{"formula": "rhombohedral Ni7GeO12", "sg": "No. 146", "case": "start: r²SCAN", "xc": "spin-polarised G0W0@r²SCAN (with r²SCAN+U's spin-orbit coupling added)", "spin–orbit-corrected G₀W₀(r²SCAN) bandgap [eV]": 1.44, "energy separation between spin-up and spin-down conduction band minima from single-shot GW on r2SCAN with SOC [eV]": 0.04, "r2SCAN+G0W0+SOC separation between the conduction band edge and the lowest unoccupied d state [eV]": 0.00}